Compound & Symmetry & System & Theory & Remark & Result \\
\hline
TlW(PO4)2 & P-1 & - & r2SCAN+U & - & calculated band gap 1.55 eV \\
Ta2Cu3Tl3S8 & C2 & substitutional Ti impurity at the Ta site, in the growth that favours it most & r2SCAN+rVV10 with HSE06 band edges & further charges may be stable & formation energy with Fermi level in mid gap -0.02 eV \\
CaLaCuS3 & Pnma & - & r2SCAN meta-GGA & - & energy above hull 26 meV/atom; cohesive energy 5.06 eV/atom; density 4.41 g/cm³ \\
Cr8VTaHf2 & P-4m2 & - & r2SCAN meta-GGA & - & density of states within about 0.4 eV of the Fermi level 0.680 states/eV per atom; shear modulus (Hill average) 84.16 GPa; Young's modulus (Hill average) 224.6 GPa; elastic constant C11 342.8 GPa; elastic constant C12 156.7 GPa; elastic constant C13 176.5 GPa \\